compound  space group  theory  result
Na₂Cr₂TiSe₆  C2/m  DFT (r2SCAN)  on-site magnetic moment m_Cr 2.91 Bohr magnetons; on-site magnetic moment m_Ti 0.08 Bohr magnetons
Fr₂NaCmBr₆  Fm3̄m  r2SCAN+rVV10  site-projected magnetic moment of curium 6.72 Bohr magnetons
FeTiO4  I-4m2  r2SCAN+U  on-site magnetic moment m_Ti 0.04 Bohr magnetons
HfRhIrAl  F-43m  DFT (r2SCAN)  on-site magnetic moment m_Rh 0.23 Bohr magnetons; on-site magnetic moment m_Ir 0.12 Bohr magnetons
BaRhBiSb  P4/nmm  r2SCAN+rVV10  on-site magnetic moment m_Rh 0.27 Bohr magnetons
CoIrPd  Pmmn  DFT (r2SCAN)  on-site magnetic moment m_Co 2.06 Bohr magnetons; on-site magnetic moment m_Pd 0.25 Bohr magnetons
Na₃ReBr₂Cl₆  C2/m  r2SCAN+rVV10  on-site magnetic moment m_Re 1.28 Bohr magnetons; on-site magnetic moment m_Br -0.03 Bohr magnetons
Ca₄YbO(BO₃)₃  Cm  DFT (r2SCAN)  on-site magnetic moment m_Yb 0.93 Bohr magnetons
Sc₅Co₂Cu  I4/mcm  DFT (r2SCAN)  on-site magnetic moment m_Co 0.57 Bohr magnetons
CeMnIrO₆  P3̄1c  r2SCAN+U  on-site magnetic moment m_Mn 4.02 Bohr magnetons; on-site magnetic moment m_Ir -0.91 Bohr magnetons; on-site magnetic moment m_O -0.19 Bohr magnetons
Rb2Ni3InF12  R-3m  r2SCAN+U  on-site magnetic moment m_Ni 1.53 Bohr magnetons
Ba₂FeUO₆  Fm3̄m  r2SCAN+U  on-site magnetic moment m_Fe 4.01 Bohr magnetons; on-site magnetic moment m_U 1.00 Bohr magnetons; on-site magnetic moment m_O 0.06 Bohr magnetons